With Tersoff (force field), we obtain for SiGe (space group No. 187) a volume of the conventional unit cell of 170.2 Å³, a number of atoms in the cell of 8 and a volume per atom of 21.28 Å³.